First-principles data

1. Hg3S2Se [I-4m2]: PBEsol+D3 (remark: doubtful: it includes the strain energy of another functional's geometry) energy relative to the P-4m2 order with 22% unlike pairs 0.868 meV/atom